CdIr2Se4 (Fd-3m, cubic)
functional: DFT (r2SCAN)
magnetic moment: 0.00 μB/formula unit

TaV2MoO6 (R3, rhombohedral)
functional: DFT (PBEsol)
remark: doubtful: the cells may differ in a second way, such as a distortion that only some of them made, so their differences needn't come from the stated change; other calculations of this phase find no net moment
magnetic moment: 3.07 μB/formula unit